RuCaO2Se [P4/mmm] by PET-OMat-S (machine-learned potential) → volume of the conventional unit cell (Z = 1) 81.57 Å³, volume per atom 16.31 Å³
Zn3CoZr [P21/m] by r²SCAN → volume of the conventional unit cell (10 atoms) 151.6 Å³, volume per atom 15.16 Å³
PtYGe [F-43m] by r²SCAN → conventional cell volume (Z = 4) 264.2 Å³, volume per atom 22.01 Å³
VCu2LiS3Se [Cm] by r2SCAN+SOC → volume of the unit cell 350.6 Å³, number of atoms in the cell 16, volume per atom 21.91 Å³
Zn6S5Se [R3m] by Stillinger-Weber (force field) → volume of the conventional unit cell (hexagonal axes, 36 atoms) 731.7 Å³
Sb [Pm-3m] by r2SCAN+D3(BJ) → volume of the conventional unit cell (1 atom) 28.65 Å³
HfTiC2 [Pmmn] by r2SCAN+SOC → volume of the unit cell (8 atoms) 90.74 Å³
ThCo2 [Fd-3m] by r²SCAN → unit cell volume 369.0 Å³, number of formula units Z 8
Ag3CuNa2Cl6 [C2] by r²SCAN → unit cell volume 617.5 Å³, number of formula units Z 2, volume per atom 25.73 Å³
Mg2La2Pt3 [R-3m] by PET-OMat-S (machine-learned potential) → volume of the unit cell (hexagonal axes) 487.0 Å³, number of formula units Z 3
Al5N2P2As [Imm2] by r²SCAN → volume of the conventional unit cell 321.2 Å³, number of atoms in the cell 20
Al2GaZnIr2Ti3 [Amm2] by SevenNet-l3i5 (machine-learned potential) → unit cell volume (18 atoms) 276.6 Å³
ZnCuSrF7 [P21/c] by HSE06 → cell volume (Z = 4) 518.0 Å³, volume per atom 12.95 Å³
Cs3Pd2Br7 [I4/mmm] by r2SCAN+rVV10 → cell volume V 772.3 Å³, number of atoms in the cell 24, volume per atom 32.18 Å³
Mn2HoO4 [P2/m] by r2SCAN+U → cell volume V 177.2 Å³, number of atoms in the cell 14
PtCs2 [P63/mmc] by HSE06+D3 → cell volume V (Z = 2) 249.1 Å³
CaCu2SiO4 [I-42m] by HSE06 (remark: doubtful: it relaxed to a cell whose proportions differ from the given one's by over 8%) → unit-cell volume 193.2 Å³, number of formula units Z 2, volume per atom 12.07 Å³
NbZrSr2O6 [P4/m] by GGA-PBEsol → unit cell volume (10 atoms) 133.2 Å³
IrNaP [P4/nmm] by r²SCAN → unit cell volume (6 atoms) 106.1 Å³, volume per atom 17.68 Å³
PdCd16Te16 [I-43m] by r²SCAN → conventional cell volume 2261 Å³, number of formula units Z 2, volume per atom 34.26 Å³
Zr2CaTeO8 [Cmmm] by r²SCAN → volume of the conventional unit cell 307.7 Å³, number of formula units Z 2
SnZn2Ca [Fm-3m] by r2SCAN+rVV10 → conventional cell volume (16 atoms) 331.1 Å³
dhcp Al [P63/mmc] by r²SCAN → unit cell volume 63.97 Å³, number of atoms in the cell 4, volume per atom 15.99 Å³
Al2IBr [C2/m] by PET-OMat-S+D3(BJ) (machine-learned potential) → unit-cell volume 569.4 Å³, number of atoms in the cell 16